{"compound": "Ga6La4O15", "space_group": "Ima2", "method": "r2SCAN", "isochoric heat capacity (50 K) [J/(mol K)]": 95, "isochoric heat capacity (100 K) [J/(mol K)]": 228, "isochoric heat capacity (200 K) [J/(mol K)]": 398, "isochoric heat capacity (298 K) [J/(mol K)]": 488, "isochoric heat capacity (600 K) [J/(mol K)]": 580, "isochoric heat capacity (1000 K) [J/(mol K)]": 608}
{"compound": "Al2Te5", "space_group": "C2/m", "method": "r2SCAN+rVV10", "isochoric heat capacity (50 K) [J/(mol K)]": 79.1, "isochoric heat capacity (100 K) [J/(mol K)]": 122.5, "isochoric heat capacity (200 K) [J/(mol K)]": 154.7, "isochoric heat capacity (298 K) [J/(mol K)]": 164.5, "isochoric heat capacity (600 K) [J/(mol K)]": 172.2, "isochoric heat capacity (1000 K) [J/(mol K)]": 173.6}